Simulation summary

| formula | method | remark | harmonic (Allen-Feldman) thermal conductivity at 600 K [W m-1 K-1] |
|---|---|---|---|
| amorphous As23Ge11Se66 | r2SCAN+rVV10 | a learned potential made the glass; this method failed its lab check; its conductivities tend to be low | 0.143 |
| glassy Sn<sub>0.44</sub>Zn<sub>0.3</sub>Si<sub>0.14</sub>In<sub>0.12</sub>O<sub>1.64</sub> | r2SCAN+rVV10 | a learned potential made the glass; this method failed its lab check; its conductivities tend to be low | 0.831 |